{"formula": "In₂Sn", "sg": "Fm3̄m, no. 225", "xc": "DFT (r2SCAN)", "calculated band gap [eV]": 0.00}
{"formula": "WPd6Ag", "sg": "P4/mmm", "xc": "DFT (r2SCAN)", "calculated band gap [eV]": 0.00}
{"formula": "CaPdAgGa", "sg": "R3m, no. 160", "case": "keeping the CaPdCuGa lattice", "xc": "DFT (r2SCAN)", "calculated band gap [eV]": 0.00}
{"formula": "PbLa2F8", "sg": "C2/m", "xc": "hybrid DFT (HSE06)", "calculated band gap [eV]": 6.95}
{"formula": "Cs₂TlPu₃O₁₂", "sg": "C2/m, no. 12", "xc": "hybrid DFT (HSE06)", "calculated band gap [eV]": 2.13}
{"formula": "BaHfAs₂O₈", "sg": "C2/m, no. 12", "xc": "hybrid DFT (HSE06)", "calculated band gap [eV]": 6.06}
{"formula": "YIr₂GeP", "sg": "I4mm, no. 107", "xc": "HSE12s", "calculated band gap [eV]": 0.00}
{"formula": "MgHf2Ni4Al", "sg": "P-31m", "xc": "GAM", "calculated band gap [eV]": 0.00}
{"formula": "MgTiCuZn", "sg": "F4̄3m, no. 216", "case": "P = 5 GPa", "xc": "hybrid DFT (HSE06)", "calculated band gap [eV]": 0.00}
{"formula": "Hf₄NbRh₃", "sg": "Pmmm, no. 47", "xc": "DFT (r2SCAN)", "calculated band gap [eV]": 0.00}
{"formula": "K₂Pd₃Te₄", "sg": "Fmmm, no. 69", "case": "(001) face, 13.5 Å thick film", "xc": "hybrid DFT (HSE06)", "calculated band gap [eV]": 1.08}
{"formula": "InGaBi₂", "sg": "C2/m, no. 12", "xc": "hybrid DFT (HSE06)", "calculated band gap [eV]": 0.00}